monoclinic Ag1 C1 N1 O1 in P2$_{1}$/m, No. 11, -1.5% uniaxial strain along [100] by HSE06+D3 => lowest zone-centre optic mode frequency (negative when imaginary) 39.28 1/cm
hexagonal B12 Ga3 I1 K3 S12 Sm1 in P6$_{3}$22, No. 182 by PBE => ΔH$_{f}$ -0.82 eV atom⁻¹
Mg2BeSi3P6 in I-42d, temperature: 300 by Boltzmann equation in r2SCAN => avg. lattice thermal conductivity (LTC) at 300 K with the r2SCAN meta-GGA 22.3 W/(m K), lattice contribution to the thermal conductivity along the least conducting axis at 300 K, calculated by solving the BTE with the r²SCAN functional 19.44 W/(m K), ratio of largest to smallest principal lattice thermal conductivity at 300 K from the phonon Boltzmann equation at the r²SCAN level 1.22, mean relative phonon linewidth at 300 K (BTE, r2SCAN) 0.51 %, relative coherence contribution to the lattice thermal conductivity at 300 K (BTE, r2SCAN) 2.62 %
tetragonal Ga1 Ni6 Si1 in P4/mmm, No. 123 by r²SCAN => plasma frequency ω$_{p}$ 2.65 eV, Fermi velocity v$_{F}$ (rms) 2.05 ×10⁵ m/s, ρ$_{0λ}$ product 17.1 ×10⁻¹⁶ Ω m², min. plasma freq. 2.55 eV, largest principal plasma frequency 2.69 eV, ρλ along the most favorable axis 16.7 ×10⁻¹⁶ Ω m²
rhombohedral Hf1 Pd1 S6 Ti2 in R-3, No. 148 by r²SCAN => ΔH$_{f}$ -1.43 eV atom⁻¹
monoclinic Hf1 Se8 Ta2 Zr1 in C2/m, No. 12 by r²SCAN => density of electronic states g(E) within roughly 0.4 eV on either side of the Fermi level 0.350 states/eV per atom
monoclinic K1 S4 Si1 Yb1 in P2$_{1}$, No. 4, at 300 K by r²SCAN => cubic-to-harmonic force ratio in percent at classical thermal displacements 19, 4ph percentage of the scattering rate of heat-carrying modes 9, 100 × κ$_{C}$/(κ$_{P}$ + κ$_{C}$) 9
orthorhombic Ge2 Mn1 Ni1 Ti2 in Pmn2$_{1}$, No. 31 by r2SCAN+rVV10 => density 6.90 g/cm^3, energy relative to the most stable decomposition products 58 meV/atom, atomization energy per atom 5.01 eV atom⁻¹, Fermi-level density of states 0.48 per eV per atom
cubic Mg1 Ni1 in Pm-3m, No. 221 by r²SCAN => partial DOS of Ni 3d states at E$_{F}$ per eV and Ni atom 0.29
trigonal Br1 Cl1 Ge2 Si2 in P-3m1, No. 164 by rev-vdW-DF2 => density 3.44 g/cm^3, energy relative to the most stable decomposition products 55 meV/atom
orthorhombic N3 Ta1 Zn2 in Cmc2$_{1}$, No. 36 by HSE06 => lattice thermal conductivity along the most conductive direction at 300 K from the Boltzmann transport equation with HSE06 24.06 W/(m K)
orthorhombic Co5 Ga3 in Cmmm, No. 65 by r²SCAN => average self-force constant of Co 148 N/m, average self-force constant of Ga 162 N/m